Simulation summary

Formula	Space group	System	Theory	Remark	Result
Li1 Rb1 S3 Ti1	C2/c	-	r2SCAN	-	electron density of states mass 2.0 m_e; effective density of conduction states at 300 K 7e+19 per cm³; distance to the next conduction band 0.57 eV; hole mass 0.95 m_e; hole density of states mass 1.7 m_e; effective density of valence states at 300 K 5.7e+19 per cm³
Lu5 Ni1 Pb3 (10-10)	P6₃/mcm	no spin	r2SCAN+rVV10	-	work function 4.19 eV
Sr2Ta5O9	P4/mmm	-	r2SCAN	-	absorption of a small sphere in water (400 to 700 nm) 21 μm²/μm³; absorption of a small sphere in water (700 to 1350 nm) 10 μm²/μm³
YSc2As3	Immm	-	r2SCAN	-	reflectance (450 nm) 39 %; reflectance (550 nm) 40 %; reflectance (633 nm) 41 %; reflectance (650 nm) 42 %
Au1 Hf1 N1 (010)	Pmmn	10.1 Å film	r2SCAN	-	mean distance to the nearest neighbour 2.306 Å; distance between the film's outermost nuclei 8.194 Å; shortest distance between two atoms 2.014 Å
Ba3 In4 O9	R32	V(O) center, site 9d at 0.46 0 0	r2SCAN with HSE06 band edges	further charges may be stable; The perfect crystal gains by a distortion that a defect or a carrier set off in another calculation, so it is probably unstable at 0 K, and these numbers are for the undistorted form	transition level above valence band (+2/+1) 2.65 eV; transition level below conduction band (+2/+1) 0.43 eV; transition level above valence band (+1/0) 2.69 eV; transition level below conduction band (+1/0) 0.39 eV
C8 Si5 V3	P3m1	-	PBEsol	-	volume 10.8 Å³ per atom
monoclinic HfO₂	P2₁/c	Nᵢ-F(O) complex	r2SCAN	F_O–N_i(-2) can rearrange into a lower defect; F_O–N_i can rearrange into a lower defect	transition level above valence band (0/-2) 2.48 eV
As3 C3 Nb4 Ti2	C2/c	-	r2SCAN	-	band centre from the Fermi level (filled shells, As 4s) -11.71 eV; electrons per atom (filled shells, As 4p) 3.6; band centre from the Fermi level (filled shells, As 4p) -3.80 eV
Ag1 Se1	C2/c	-	r2SCAN	-	permittivity at 633 nm (ε1) -3.7; permittivity at 633 nm (ε2) 11
ordered Mg₀.₇₅Hg₀.₂₅S	P-43m	-	r2SCAN+rVV10	-	elongation of the equilibrium shape 1; flatness of the equilibrium shape 1; mean surface energy of the equilibrium shape 0.68 J/m²; formation energy of a 5 nm particle -1.149 eV per atom; sphericity of the equilibrium shape 0.92
IrPt2Fe	Pmmm	-	PBEsol	not the ground state	density of states within about 0.2 eV of the Fermi level 1.278 states/eV per atom; mean Fermi velocity 2.712 10⁵ m/s; spin polarisation near the Fermi level -3.36 %; shear modulus (Hill average) 109.6 GPa; Young's modulus (Hill average) 289.7 GPa; largest spin moment on one atom 2.931 μB
Hf2 Ir1 Mn1	Fm-3m	-	r2SCAN	-	plasma frequency 2.69 eV; rms Fermi velocity 5.56 ×10⁵ m/s; resistivity times mean free path 40.5 ×10⁻¹⁶ Ω m²
Ga1 Pt1 Y1	Pnma	-	r2SCAN	-	plasma frequency 4.05 eV; rms Fermi velocity 4.83 ×10⁵ m/s; resistivity times mean free path 15.4 ×10⁻¹⁶ Ω m²; lowest plasma frequency 3.43 eV; highest plasma frequency 4.39 eV; resistivity times mean free path along best axis 12.5 ×10⁻¹⁶ Ω m²
Al2 Ge1 O6 Zn1	P-3m1	-	r2SCAN+D3(BJ)-ATM	-	formation energy -2.35 eV per atom
Pd2 Sc3 Zn1	P4/mmm	-	r2SCAN	-	shear modulus 44.2 GPa; Young's modulus 116 GPa; Poisson ratio 0.32; density 6.34 g/cm³; hydrostatic bulk modulus 106 GPa; universal anisotropy index 0.09